First-principles data

PBEsol gives Rb8Na4Bi3As (Imm2) a transverse speed of sound in a polycrystal of 1.410 km/s and an elastic Debye temperature of 135.7 K.
HSE06 predicts that Co3Al3Si (R-3m) has a transverse speed of sound in a polycrystal of 4.235 km/s and an elastic Debye temperature of 606.4 K.
PET-OMat-S (machine-learned potential) gives WIr2Rh (Cmcm) a transverse speed of sound in a polycrystal of 3.059 km/s and an elastic Debye temperature of 414.8 K.
MACE-MPA-0+D3(BJ) (machine-learned potential) predicts that SnLiCsBr₄Cl₂ (C2, No. 5) has a transverse speed of sound in a polycrystal of 1.169 km/s and an elastic Debye temperature of 118.7 K.
r2SCAN gives Pb₂AgClBr₄ (C2/m, No. 12) a transverse speed of sound in a polycrystal of 1.359 km/s and an elastic Debye temperature of 149.0 K.
PET-OMAD-S (machine-learned potential) gives ordered Mg₂Sn₀.₂₅Ge₀.₇₅ (Pm3̄m, No. 221) a transverse speed of sound in a polycrystal of 3.107 km/s and an elastic Debye temperature of 363.1 K.
When NbSe2 (P63/mmc) is measured, the Debye temperature is 210 K. vdW-DF3-opt2 gives NbSe2 (Pa-3) a transverse speed of sound in a polycrystal of 2.096 km/s and an elastic Debye temperature of 252.9 K.
PET-MAD-S 1.6 (machine-learned potential) predicts that Hg₃STeSe (P2₁, No. 4) has a transverse speed of sound in a polycrystal of 1.315 km/s and an elastic Debye temperature of 141.6 K.